r2SCAN+SOC gives SnPd5Si (P4/mmm) a cell volume V of 109.5 Å³, a number of atoms in the cell of 7 and a volume per atom of 15.65 Å³. MACE-MPA-0 (machine-learned potential) gives ordered In1.5Ga0.5Ge2O7 (R-3m) a cell volume V (hexagonal axes, 66 atoms) of 705.6 Å³. r2SCAN meta-GGA gives RuInZn2O6 (R3) a cell volume V (hexagonal axes) of 331.2 Å³ and a number of formula units Z of 3. EAM (force field) predicts that Al4AuNi2 (R-3m) has a cell volume V (hexagonal axes) of 370.0 Å³ and a number of atoms in the cell of 21. r2SCAN meta-GGA predicts that YSc5SiSe3S2 (Cm) has a cell volume V (Z = 2) of 486.9 Å³. HSE06 hybrid DFT gives NiTi4Hf2Sb (Pm) a cell volume V of 140.8 Å³ and a number of atoms in the cell of 8. r2SCAN meta-GGA predicts that Sr5Nb4O15 (P-3c1) has a cell volume V of 639.4 Å³ and a number of formula units Z of 2. HSE06 hybrid DFT gives CoGa2S4 (cobalt thiogallate) (I-4) a cell volume V of 296.4 Å³ and a number of formula units Z of 2. MACE-MPA-0 (machine-learned potential) predicts that Zn6SSe4Te (P3m1) has a cell volume V (Z = 1) of 289.6 Å³. PET-OMat-S (machine-learned potential) predicts that SnSi7C2 (Cm) has a cell volume V of 343.3 Å³, a number of formula units Z of 2 and a volume per atom of 17.17 Å³. r2SCAN meta-GGA gives Zr3ZnGa3Ge2 (P-62m) a cell volume V (Z = 1) of 156.5 Å³. PBE0 predicts that CdTe (cadmium(II) telluride) has a cell volume V of 283.1 Å³ and a number of atoms in the cell of 8. r2SCAN meta-GGA predicts that Mo2YB6 (P6/mmm) has a cell volume V (Z = 1) of 86.77 Å³ and a volume per atom of 9.641 Å³. PBE0 predicts that Hf3Zn3LuF21 (C2/c) has a cell volume V of 1916 Å³, a number of formula units Z of 4 and a volume per atom of 17.11 Å³. RPBE gives pyrochlore silver metaantimonate a cell volume V of 1171 Å³ and a number of formula units Z of 16. r2SCAN+rVV10 gives TcSn30KSe32 (P1) a cell volume V (Z = 1) of 1736 Å³.